Simulation summary

Q: What does r2SCAN+rVV10 give for MgCr$_{2}$O$_{5}$ in Cmcm, orthorhombic?
A: The unit-cell volume (Z = 4) is 392.9 Å³ and the volume per atom is 12.28 Å³.